First-principles data

| compound | symmetry | theory | result |
|---|---|---|---|
| monoclinic O9 Si4 Sn1 | No. 5 | DFT (r2SCAN) | unit cell volume 312.3 Å³; number of formula units Z 2 |
| trigonal Al4 Cr2 O9 | No. 165 | r2SCAN+U | cell volume (Z = 2) 267.3 Å³ |